Calculated properties

[r2SCAN+rVV10] BaYAgSe3 in Cmcm, #63: heat capacity C_v at 50 K = 67.8 J/(mol K), heat capacity C_v at 100 K = 116.4 J/(mol K), heat capacity C_v at 200 K = 139.8 J/(mol K), heat capacity C_v at 298 K = 145.2 J/(mol K), heat capacity C_v at 600 K = 148.2 J/(mol K), heat capacity C_v at 1000 K = 149.4 J/(mol K)
[r2SCAN] AgIn5S8 in F-43m: heat capacity C_v at 50 K = 101 J/(mol K), heat capacity C_v at 100 K = 203 J/(mol K), heat capacity C_v at 200 K = 294 J/(mol K), heat capacity C_v at 298 K = 322 J/(mol K), heat capacity C_v at 600 K = 342 J/(mol K), heat capacity C_v at 1000 K = 347 J/(mol K)
[r2SCAN] inverse spinel Mg2SnO4 in Imma, #74: heat capacity C_v at 50 K = 9.8 J/(mol K), heat capacity C_v at 100 K = 37.8 J/(mol K), heat capacity C_v at 200 K = 96.6 J/(mol K), heat capacity C_v at 298 K = 128.8 J/(mol K), heat capacity C_v at 600 K = 161.0 J/(mol K), heat capacity C_v at 1000 K = 169.4 J/(mol K)
[r2SCAN] MgRuO4 in Pnc2: heat capacity C_v at 50 K = 9.0 J/(mol K), heat capacity C_v at 100 K = 36.0 J/(mol K), heat capacity C_v at 200 K = 85.2 J/(mol K), heat capacity C_v at 298 K = 111.6 J/(mol K), heat capacity C_v at 600 K = 138.0 J/(mol K), heat capacity C_v at 1000 K = 145.2 J/(mol K)